formula & symmetry & system & theory & average surface formation energy [J/m²] & mean direction-averaged surface stress (tensile positive) [N/m] \\
\hline
tricopper silicide(010) surface & Pmmn & top layer CuSi, then 2 Cu and, on the other side, top layer 2 Cu, then CuSi & DFT (r2SCAN) & 1.51 & 0.9 \\
La$_{4}$PdAu$_{3}$(001) surface & Pmm2 & top layer La, then Au and, on the other side, top layer La, then Pd & DFT (r2SCAN) & 0.79 & 1.1 \\